BaIrGe2 (space group R-3m) was studied in HSE12s, where its volume of the unit cell (hexagonal axes, 12 atoms) equals 274.2 Å³.

Within r²SCAN, CrIr2Pd (space group R-3m) is found to have a unit-cell volume (hexagonal axes, 12 atoms) of 164.7 Å³ and a volume per atom of 13.73 Å³.

Within rSCAN, CuAu-ordered Ga2AsP (space group P-4m2) is found to have a cell volume V of 86.76 Å³ and a number of formula units Z of 1.

Within r²SCAN, MnPt3 (space group I4/mmm) is found to have a volume of the unit cell of 120.2 Å³ and a number of formula units Z of 2.